Computed values

formula & symmetry & functional & result \\
\hline
orthorhombic YNiRh2Si2 & Imma & r2SCAN+rVV10 & unit-cell volume (24 atoms) 356.6 Å³ \\
orthorhombic strontium metaborate (SrB2O4) & Pccn & r2SCAN0 & unit-cell volume (56 atoms) 630.6 Å³ \\
vacancy-ordered double perovskite cesium tellurium chloride & - & r2SCAN+rVV10 & volume of the unit cell 1117 Å³; number of formula units Z 4 \\
monoclinic Rb3TaH8 & C2/c & r2SCAN meta-GGA & volume of the conventional unit cell 766.6 Å³; number of atoms in the cell 48 \\
cubic silicon diarsenide & - & DFT (PBEsol) & volume of the conventional unit cell (Z = 4) 218.5 Å³ \\
hexagonal SrAuSb & P-6m2 & r2SCAN meta-GGA & unit cell volume 85.99 Å³; number of formula units Z 1 \\
Ba2CuMn2F14 & C2/c & r2SCAN+U & volume of the unit cell 1084 Å³; number of formula units Z 4 \\
trigonal MnScInAlO6 & P3m1 & r2SCAN meta-GGA & unit cell volume (Z = 1) 109.4 Å³ \\
LaYAg2Te4 & P21 & r2SCAN+D3(BJ) & volume of the unit cell 493.9 Å³; number of formula units Z 2 \\
tetragonal cadmium germanium phosphide (CdGeP2) & P-4m2 & DFT (PBEsol) & unit cell volume (4 atoms) 88.86 Å³ \\
monoclinic TiTa3SSe7 & Pm & r2SCAN+D3(BJ) & volume of the unit cell 263.5 Å³; number of atoms in the cell 12 \\
trigonal Sr3Hf2PbO9 & P-3m1 & r2SCAN+rVV10 & volume of the unit cell 212.8 Å³; number of atoms in the cell 15 \\